Compound & Space group & Case & Theory & Remark & Result \\
\hline
K4CdBr6 & R-3c & - & r2SCAN and r2SCAN+rVV10 & - & highest polar longitudinal frequency 183 cm-1 \\
As5 Ba2 Cu6 & I4/mmm & - & r2SCAN & - & electrons per atom (filled shells, As 4p) 4.3; band centre from the Fermi level (filled shells, As 4p) -3.15 eV \\
Ba2SrSn2O7 & I4/mmm & - & r2SCAN & - & electron Frohlich coupling 2.20; electron polaron binding 113 meV; electron polaron mass 0.57 m_e; mean longitudinal polar phonon 50 meV \\
As1 Sc1 Sr1 & I4/mmm & - & r2SCAN+rVV10 & - & permittivity at 633 nm (ε1) 5.6; permittivity at 633 nm (ε2) 3.3 \\
MoTaSe4 & P-6m2 & - & HSE06+D3(BJ) & - & bulk modulus 65 GPa \\
Fe4 Mo3 O14 & P4₂/mcm & - & r2SCAN+U, by a search for non-collinear orders & - & net moment with spins free to turn 5.03 μB per formula unit \\
CuCrO₂(1-102) covered by LaCd(100) & - & - & r2SCAN+rVV10 & - & shortest distance across 2.33 Å; interface dipole -0.66 eV \\
Ir4 Y11 Zn9 & Cmmm & - & r2SCAN & - & mean Bader basin volume (Y) 16.5 Å³; mean Bader basin volume (Ir) 27.8 Å³; mean Bader basin volume (Zn) 25.1 Å³ \\
Cu5 Ge1 Pd6(010) slab & Cmmm & t_film = 6.3 Å & r2SCAN & doubtful & density of states within about 0.2 eV of the Fermi level 0.371 states/eV per atom \\
Bi6 Fe1 Nb3 O18 & P1 & - & r2SCAN+U & - & largest spin moment within a sphere 3.88 μB \\
Br6 Gd1 Na3 & P2₁/c & - & r2SCAN+rVV10 & without LO-TO splitting & highest zone-center phonon 191 cm⁻¹ \\
Br1 Cs1 I1 K1 & R3m & - & r2SCAN+rVV10 & - & formation energy -1.85 eV per atom \\